Calculated properties

LiCdCl3 [Cmc21] | r2SCAN+D3(BJ) | unit cell volume 458.8 Å³ | number of formula units Z 4 | volume per atom 22.94 Å³
ZrZnIn2 [P4/mmm] | r²SCAN | unit cell volume (4 atoms) 80.01 Å³
triclinic copper metastannate [P-1, #2] | r2SCAN+rVV10 | volume of the unit cell (10 atoms) 114.7 Å³
tetragonal Mg3ZrRh4 [P4/mmm, #123] | MS1 | volume of the unit cell (Z = 1) 123.1 Å³ | volume per atom 15.39 Å³
cubic VNi2Al [Fm-3m, #225] | r²SCAN | cell volume (16 atoms) 190.0 Å³ | volume per atom 11.87 Å³
tetragonal MgRh2H5 [I4mm, #107] | r²SCAN | cell volume 132.5 Å³ | number of atoms in the cell 16 | volume per atom 8.280 Å³
monoclinic PtNiCu2 [C2/m, #12] | EAM (force field) | cell volume V 93.69 Å³ | number of formula units Z 2
Y3ScPt4Sb4 [P-43m] | PET-OMAD-S (machine-learned potential) | volume of the unit cell 271.9 Å³ | number of formula units Z 1
monoclinic AgZnF5 [C2/c, #15] | r2SCANh | unit cell volume (Z = 4) 381.9 Å³
trigonal CaMn2As2 [P-3m1, #164] | HISS (remark: not the ground state) | unit cell volume (5 atoms) 115.6 Å³ | volume per atom 23.11 Å³
Ga3As2Sb [Imm2] | GGA-PBE | cell volume V 308.8 Å³ | number of formula units Z 2 | volume per atom 25.74 Å³
trigonal K2SnH6 [P-3m1, #164] | r2SCANh | cell volume (9 atoms) 127.9 Å³
tetragonal LaNiSb2 [P4/nmm, #129] | r2SCAN+rVV10 | cell volume V 194.2 Å³ | number of formula units Z 2
tetragonal silver indium disulfide [P42/m, #84] | GGA-PBE | volume of the unit cell 295.0 Å³ | number of atoms in the cell 8
trigonal Pb2Hg3SnS6 [P3m1, #156] | HSE | unit cell volume (Z = 1) 278.3 Å³
orthorhombic Tl2TiO3 [Cmcm, #63] | r2SCAN+rVV10 | unit cell volume 416.9 Å³ | number of formula units Z 4